HSE06 gives ZnSnAsP in R3m a calculated band gap of 0.59 eV.